According to r2SCAN+rVV10, Ni5GeSe2 [I4/mmm] has a magnetic moment of 0.00 μB per formula unit.
According to PBEsol, RhCo [R-3m] (remark: another spin order may be lower) has a magnetic moment of 2.11 μB per formula unit.
According to PBEsol, antiperovskite Mn3PdN [Pm-3m] (remark: not the ground state) has a magnetic moment of 8.74 μB per formula unit.
At the LAK level, the V-Ga-Co compound VGaCo2 [P4/mmm] shows a magnetic moment of 1.98 μB per formula unit.
According to r²SCAN, hafnium zirconium oxide (Hf3ZrO) [C2/c] has a magnetic moment of 0.00 μB per formula unit.
According to r²SCAN, yttrium iron germanide (Y2FeGe4) [Amm2] has a magnetic moment of 0.00 μB per formula unit.
According to r2SCAN+rVV10, Y3BCl3 [I4_132] has a magnetic moment of 0.00 μB per formula unit.
At the HSE06 level, magnesium nickel titanium oxide (Mg4Ni2TiO8) [I4/mmm] shows a magnetic moment of 0.00 μB per formula unit.
At the r2SCAN+U level, HgNi3O8Te2 [R-3m] shows a magnetic moment of 0.00 μB per formula unit.
At the r²SCAN level, Au3Ni5 [I-4m2] (remark: another spin order may be lower) shows a magnetic moment of 3.11 μB per formula unit.
At the r2SCAN+D4 level, Li3Ge4Br11 [P-1] shows a magnetic moment of 0.00 μB per formula unit.
According to r²SCAN, Ni4GeB [C2/c] has a magnetic moment of 0.00 μB per formula unit.
According to LDA, ScCuOSe [P4/nmm] has a magnetic moment of 0.00 μB per formula unit.
According to HSE06, InAl4N5 [Cmc21] has a magnetic moment of 0.00 μB per formula unit.
At the r2SCAN+rVV10 level, lithium copper chloride (Li4CuCl5) [P6_3mc] shows a magnetic moment of 0.00 μB per formula unit.
According to PBEsol, Fe3AuAlB7 [Pm] has a magnetic moment of 0.12 μB per formula unit.
According to r2SCAN+U, tetragonal WNiSr2O6 has a magnetic moment of 0.00 μB per formula unit.
According to r²SCAN, La3Pd2In3 [P-62m] has a magnetic moment of 0.00 μB per formula unit.
According to r²SCAN, Zr2AlMn2YN6 [Cm] has a magnetic moment of 0.00 μB per formula unit.
According to PBEsol, barium nickel phosphide (Ba2NiP2) [I4/mmm] (remark: another spin order may be lower) has a magnetic moment of 0.86 μB per formula unit.
At the r²SCAN level, the Mn-Rh-Al compound MnRh2Al3 [P4/mmm] shows a magnetic moment of 2.63 μB per formula unit.
According to r2SCAN+rVV10, CNBr [Pmmn] has a magnetic moment of 0.00 μB per formula unit.
At the r²SCAN level, manganese tin nitride (Mn3SnN) [P-4m2] shows a magnetic moment of 0.00 μB per formula unit.
At the r²SCAN level, lithium manganese beryllium phosphide (Li3Mn2BeP3) [Cm] shows a magnetic moment of 0.00 μB per formula unit.
According to PBE, the Fe-Rh-Ir compound Fe5Rh4Ir [P4/m] (remark: another spin order may be lower) has a magnetic moment of 21.29 μB per formula unit.
According to rVV10, 1T-VS2 has a magnetic moment of 0.57 μB per formula unit.
According to r²SCAN, La8Ir24GaAl15 [Cmm2] has a magnetic moment of 0.00 μB per formula unit.
At the r²SCAN level, the Th-Pb compound Th2Pb [Pnma] shows a magnetic moment of 0.00 μB per formula unit.
At the PBEsol level, neptunium iron silicide (NpFe2Si2) [I4/mmm] (remark: other calculations of this phase find no net moment) shows a magnetic moment of 2.70 μB per formula unit.
According to r²SCAN, Ir5Mg2GeB2 [P4/mbm] has a magnetic moment of 0.00 μB per formula unit.
According to r²SCAN, chromium cobalt iridium carbide (Cr4Co3IrC2) [Cm] (remark: doubtful; another spin order may be lower) has a magnetic moment of 4.67 μB per formula unit.
At the PW91 level, antiperovskite InMn3C [Pm-3m] (remark: other calculations of this phase find no net moment) shows a magnetic moment of 5.73 μB per formula unit.